compound  space group  functional  CBM effective mass [mₑ]
triclinic Al2Zn2CaSe6  P1  r2SCAN+D3(BJ)  0.25